First-principles data

## Ba6P2N [P21/c]
r²SCAN+rVV10 results
energy above hull (E_hull): 16 meV per atom
cohesion energy: 3.71 eV atom⁻¹
density ρ: 4.70 g/cm3

## β-hafnium molybdate [C2/c]
DFT-r2SCAN results
energy above hull (E_hull): 0.0 meV per atom
cohesion energy: 6.22 eV atom⁻¹
density ρ: 5.83 g/cm3
DFT+SOC formation energy: -2.546 eV atom⁻¹